First-principles data

LiPtAl2 [Fm-3m]
functional: PBEsol
conventional cell volume: 220.2 Å³
number of formula units Z: 4

ScLaAl2O6 [P-3m1]
functional: PBEsol
conventional cell volume: 117.6 Å³
number of formula units Z: 1
volume per atom: 11.76 Å³